DFT results

| compound | space group | system | theory | remark | result |
|---|---|---|---|---|---|
| MgCd2HgTe4 | Pm | at 4 GPa | HSE06 | - | maximum first-shell bond length around mercury 2.778 angstrom; relative volume change -8.121 % |
| C28H22Ag2Cl2O8 | P-1, No. 2 | - | r2SCAN+rVV10 | - | E_hull 490 meV per atom; cohesive energy 4.83 eV atom⁻¹; density 2.09 g cm⁻³ |
| LaHgSbS | R-3m, No. 166 | - | r2SCAN | - | mean atomic volume 29 Å³/atom |
| Ca2Mn2Ni15 | R-3m, No. 166 | - | r2SCAN | - | magnitude of e²qQ/h at the Mn site 34.9 MHz; highest zero-field quadrupole resonance frequency of the Mn nuclei 10.5 MHz |
| Tl2ScGaCl6 | R-3 | - | r2SCAN+rVV10 | - | E_hull 62 meV per atom; cohesive energy 3.64 eV atom⁻¹; density 4.39 g cm⁻³; energy of formation including the spin-orbit interaction -1.616 eV atom⁻¹ |
| non-crystalline La18.18Si18.18O63.64 | - | Pt_Si, mean across sites | HSE06 | this method failed its lab check; a learned potential made the glass | (-2/-3) triple acceptor level above the valence band 4.20 eV; (-2/-3) triple acceptor level below the conduction band 1.63 eV; (-3/-4) transition level above the valence band 3.58 eV; (-3/-4) transition level below the conduction band 2.26 eV; (0/-2) transition level above the valence band 2.24 eV; (0/-2) transition level below the conduction band 3.59 eV |
| Mg2ZrPt3 | P-3m1, No. 164 | - | r2SCAN | - | CIE L* 78; a* 5; CIELAB yellow-blue coordinate b* 14; CIELAB chroma C* 15 |
| rutile-type MgH2 | - | calculated at 600 K | r2SCAN | - | 100 × F_cubic/F_harmonic at classical thermal displacements 29; four-phonon percentage of the total scattering rate of heat-carrying phonons 12; percentage of lattice thermal conductivity from wave-like tunnelling 3 |
| Li6TlIrO6 | R-3m, No. 166 | - | r2SCAN shifted to the HSE06 gap | - | theoretical onset energy in excess of the band gap E_g 0.09 eV; direct absorption edge (α = 10 μm⁻¹) 1.63 eV; direct absorption coefficient at 589 nm 10 per μm; limiting efficiency of a 0.5-micrometre-thick solar cell based on the direct absorption spectrum 26.1 % |
| α-TiO | - | - | r2SCAN+U | without LO-TO splitting | highest Γ-point phonon frequency 572 cm^-1 |
| Sc2Ir3Rh3B4 | P2/m, No. 10 | Ru_Ir (site 1 of 2), 1-in-6 replacement | BEEF-vdW | - | average DOS within approximately ±0.4 eV of the Fermi level 0.385 states/eV per atom; largest local spin magnetic moment μ_spin 0.000 μ_B |
| KAgZn3O4 | Cm | - | r2SCAN | - | density 5.580 g cm⁻³; avg. NN distance r_NN 2.050 angstrom; unit-cell edge length a 11.91 angstrom; b 3.296 angstrom; c 8.448 angstrom; angle β between the conventional lattice vectors a and c 133.1 ° |
| BiMnSe2I | C2/m, No. 12 | calculated at 300 K | r2SCAN+rVV10 | - | lattice thermal conductivity κ_L 0.99 W/(m K); isotopically pure κ_ph 0.99 W/(m K); κ_L at 100 nm grain size 0.81 W/(m K); lattice thermal diffusivity (D_lat) 0.67 mm²/s; isochoric heat capacity per unit volume 1.47 MJ/(m³ K); heat-capacity-weighted anharmonic linewidth (% of frequency) 4.0 |
| Hf6C5Cl | C2/m, No. 12 | - | r2SCAN | - | density 12.04 g cm⁻³; cohesive energy 7.50 eV atom⁻¹; D(E_F) 0.233 per eV per atom |
| CdHg2Zn2Se5 | R3m, No. 160 | - | SevenNet-l3i5 (machine-learned potential) | - | enthalpy of formation -0.5 eV atom⁻¹ |
| La3Fe2Si2N3 | I4/mmm, No. 139 | - | r2SCAN | - | unscreened plasma frequency 2.55 eV; rms Fermi velocity ⟨v_F²⟩^(1/2) 3.97 ×10⁵ m/s; ρ_0 × λ 32.5 ×10⁻¹⁶ Ω m²; ω_p,min 1.46 eV; highest plasma frequency ω_p in any direction 2.95 eV; ρλ product along the best axis 24.7 ×10⁻¹⁶ Ω m² |
| La2Pt8Sb | Amm2, No. 38 | - | r2SCAN | - | N(E_F) 0.48 per eV per atom |
| PtAuInBi | P-6m2, No. 187 | - | r2SCAN, intrinsic part, bands filled at 300 K | - | spin Hall conductivity (r2SCAN) -114 ħ/e S/cm; unconventional spin Hall conductivity (r²SCAN, spin polarisation along the spin flow) 859 ħ/e S/cm |
| Sc2IrAuGa4 | Amm2, No. 38 | - | r2SCAN | - | N(E_F) 0.36 per eV per atom |
| BaPtGe | P213, No. 198 | - | WC | doubtful: it includes the strain energy of another functional's geometry | enthalpy of formation -0.9 eV atom⁻¹ |
| Y3SbSe2 | Immm, No. 71 | - | HSE06 | - | lowest optical phonon frequency at Γ (imaginary shown as negative) 67.39 cm^-1 |
| Sc2ZrAu3 | P2/m, No. 10 | - | r2SCAN | - | net magnetization 0.2 μ_B/atom |
| KPaAs2 | R-3m, No. 166 | calculated at 300 K | r2SCAN+rVV10 | - | frequency below which phonons contribute 50% of κ_L in 100 nm grains 68 cm^-1; frequency below which phonons contribute 90% of κ_L in 100 nm grains 121 cm^-1 |
| SrLaPd4In2 | P-6m2 | - | r2SCAN | - | room-temperature resistivity 17 uOhm cm |
| YbBr2 | P-3m1, No. 164 | - | r2SCAN+rVV10 | - | theoretical minimum direct band gap 0.99 eV |
| HfS3 | P21/m | interstitial H, in the growth that favours it most | r2SCAN+rVV10 with HSE06 band edges | - | ΔH_f (E_F = E_VBM + E_g/2) 1.35 eV |
| SbB3O6 | C2, No. 5 | - | r2SCAN | signs depend on the cell's orientation | piezoelectric matrix element d34 (strain-charge form) -26.6 pC/N; piezoelectric matrix element d36 (strain-charge form) -3.5 pC/N |
| SrHfSb2 | R-3m, No. 166 | - | mBEEF | - | average DOS within approximately ±0.2 eV of the Fermi level 0.199 states/eV per atom; average Fermi velocity 5.930 10⁵ m/s |
| ScNiRuAl | Pmmm, No. 47 | - | r2SCAN | - | EFG V_zz (Sc) -2.30 ×10²¹ V/m²; asymmetry parameter of the electric field gradient at Sc 0.50; magnitude of e²qQ/h at the Sc site 12.2 MHz; highest zero-field quadrupole resonance frequency of the Sc nuclei 2.55 MHz; EFG V_zz (Ni) -1.92 ×10²¹ V/m²; asymmetry parameter of the electric field gradient at Ni 0.63 |
| RbCrCl3 | C2/c | - | r2SCAN+U+rVV10 | - | E_hull 0.0 meV per atom; density 3.12 g cm⁻³ |
| ZrSnSe4 | Cmc21, No. 36 | - | r2SCAN+rVV10 | - | c-axis hole mass m_h,c 0.23 mₑ; effective hole mass parallel to b 0.96 mₑ; hole effective mass along the a axis 1.3 mₑ |
| Ba2Mg2GeSi | P-6m2, No. 187 | - | r2SCAN | - | mean Bader basin volume V_Bader of Ba 30.5 Å3; mean Bader basin volume V_Bader of Mg 10.5 Å3; mean Bader basin volume V_Bader of Ge 51.3 Å3; mean Bader basin volume V_Bader of Si 51.3 Å3 |